Calculated properties

* hexagonal PtSe (P6<sub>3</sub>/mmc): PET-MAD-S 1.6 (machine-learned potential) cell volume (4 atoms) 75.27 Å³
* trigonal HfNbN<sub>2</sub> (P-3m1): DFT (r2SCAN) unit cell volume (8 atoms) 88.56 Å³
* cubic LaAu<sub>3</sub>Sc<sub>4</sub>O<sub>12</sub> (Im-3): DFT (r2SCAN) unit cell volume (40 atoms) 482.8 Å³
* tetragonal ZrIrAs (P4/nmm): hybrid DFT (HSE06) unit cell volume 118.7 Å³, number of atoms in the cell 6
* monoclinic La<sub>4</sub>OsBr<sub>4</sub> (C2/c): r2SCAN+rVV10 unit-cell volume (36 atoms) 1180 Å³
* TiWCN (R3m): DFT (PBE) unit cell volume (hexagonal axes, 12 atoms) 121.9 Å³
* rhombohedral TiTa<sub>2</sub>Ru<sub>4</sub>Al (R-3m): PET-MAD-S 1.6 (machine-learned potential) cell volume (hexagonal axes) 359.5 Å³, number of atoms in the cell 24
* cubic potassium fluoride (Fm-3m): optB88-vdW unit cell volume (Z = 4) 151.2 Å³